[DFT-r2SCAN] hexagonal Mg₁₅Hf (P-6m2): ΔE_hull = 44 meV atom⁻¹, cohesive energy = 1.96 eV/atom, DOS(EF) = 0.45 per eV per atom, band value of the electronic specific heat coefficient = 16.8 mJ/(mol K²), calculated density = 2.52 g/cm3, energy of formation including the spin-orbit interaction = 0.043 eV/atom
[DFT-r2SCAN] rhombohedral CoZr₃Se₆ (R-3): ΔE_hull = 53 meV atom⁻¹, cohesive energy = 5.06 eV/atom, DOS(EF) = 0.38 per eV per atom, band value of the electronic specific heat coefficient = 8.9 mJ/(mol K²), calculated density = 5.96 g/cm3
[DFT-r2SCAN] monoclinic Y₄RhSb (C2/c): ΔE_hull = 95 meV atom⁻¹, cohesive energy = 4.82 eV/atom, DOS(EF) = 0.48 per eV per atom, band value of the electronic specific heat coefficient = 6.84 mJ/(mol K²), calculated density = 5.79 g/cm3, energy of formation including the spin-orbit interaction = -0.744 eV/atom
[DFT-r2SCAN] Cr5P3 (I4/mcm): ΔE_hull = 103 meV atom⁻¹, cohesive energy = 3.79 eV/atom, DOS(EF) = 0.71 per eV per atom, band value of the electronic specific heat coefficient = 13.36 mJ/(mol K²), calculated density = 6.08 g/cm3